With r2SCAN+rVV10, we obtain for GeSiTe3 (space group R3m, No. 160) a density ρ of 5.85 g/cm^3, an energy relative to the most stable decomposition products of 78 meV per atom, a cohesive energy per atom of 3.28 eV per atom and an electronic DOS g(EF) of 0.30 per eV per atom.